rhombohedral Ti2Ge3C5 (R3m); PBEsol; unit cell volume (hexagonal axes): 368.6 Å³; number of formula units Z: 3
Ge2N2O (Cmc21); PBEsol; unit-cell volume (Z = 4): 277.3 Å³; volume per atom: 13.86 Å³
Sn3NbGa2N2 (P3m1); r²SCAN+SOC; cell volume V: 154.9 Å³; number of formula units Z: 1; volume per atom: 19.37 Å³
tetragonal CoNiRu4 (P4/mmm); r²SCAN+rVV10; cell volume V (Z = 1): 74.52 Å³; volume per atom: 12.42 Å³
tetragonal SrLaAlO4 (I4mm); r²SCAN; unit cell volume (14 atoms): 177.4 Å³
orthorhombic Y4AgAu3Te2 (Imm2); PBEsol; volume of the conventional unit cell (20 atoms): 513.6 Å³
Rb2Pt3S4 (Fmmm); r²SCAN; unit-cell volume: 914.3 Å³; number of formula units Z: 4; volume per atom: 25.40 Å³
tetragonal YAu2In (I4/mmm); HSE06; unit cell volume: 168.2 Å³; number of atoms in the cell: 8
trigonal Ga3AlP2Bi2 (P3m1); OFR2; unit-cell volume: 202.3 Å³; number of formula units Z: 1
monoclinic CdSnSTe (Cm); OFR2; cell volume: 813.5 Å³; number of atoms in the cell: 32; volume per atom: 25.42 Å³
hexagonal TiB2; r²SCAN; cell volume V (Z = 1): 25.62 Å³; volume per atom: 8.539 Å³
Ag2CdIn (Pmm2); r²SCAN; cell volume V (Z = 1): 77.56 Å³